First-principles data

At the r2SCAN meta-GGA level, CaYFe$_2$Ni$_2$Ge$_2$Si$_2$ [P-4m2] shows a magnetic moment of 0.00 μB/formula unit.

According to r2SCAN meta-GGA, NpIr$_2$Sn$_2$ [P4/nmm] (remark: the magnetic order is undecided) has a magnetic moment of 0.00 μB/formula unit.